Simulation summary

compound; space group; functional; result
tetragonal RuNb₄Ta₅; P4/mmm, tetragonal; r²SCAN; unit cell volume (Z = 1) 175.1 Å³
tetragonal MgCaGe; P4/nmm, tetragonal; PET-OMat-S (machine-learned potential); "unit cell volume 144.0 Å³; number of atoms in the cell 6; volume per atom 23.99 Å³"
monoclinic Ti₂W₂Si₃Ge; Pm, monoclinic; GGA-PBE; "cell volume 122.2 Å³; number of formula units Z 1"
ZrPdAuIn; F-43m; r²SCAN; "unit cell volume 297.8 Å³; number of formula units Z 4; volume per atom 18.61 Å³"
orthorhombic HfCaS₃; Pnma, orthorhombic; PET-MAD-S 1.6+D3(BJ) (machine-learned potential); "volume of the conventional unit cell 430.1 Å³; number of atoms in the cell 20"
triclinic NpBeBaN₃; P1̄, triclinic; r²SCAN; "cell volume 190.8 Å³; number of atoms in the cell 12"
C14 Laves phase Fe₂Ti; -; EAM (force field); cell volume V (12 atoms) 159.2 Å³
wurtzite SnC; P63mc; GGA-PBEsol; "unit cell volume 63.36 Å³; number of formula units Z 2"